First-principles data

AuLa₂LiO₂Se₂ [#115], biaxial ε∥ = +1.6%, (001) plane by GGA-PBEsol → frequency of the lowest Γ-point optical mode (negative values denote imaginary frequencies) 32.64 cm^-1
Mo₂BC (molybdenum boron carbide) [#63], substitutional silicon impurity at the carbon site (SiC), 1 out of 8 by SOGGA11 → N(E) within ~0.4 eV of EF 0.398 states/eV per atom
Al₂S₂Se₂Zn [#5] by r²SCAN → electronic contribution to the dielectric constant 5.18, lattice contribution to the static dielectric constant 2.73, index of refraction 2.28, Δn 0.027, R (below Eg) 0.152, electronic polarizability αe 21.9 Å³ per formula unit
Hf4Ta2Ga3C3 [C2/c] by r²SCAN → Vzz(Ta) 7.44 ×10²¹ V/m², quadrupole asymmetry parameter for tantalum 0.30, Ta NQCC (absolute value) 571 MHz, maximum tantalum nuclear quadrupole resonance (NQR) frequency 121 MHz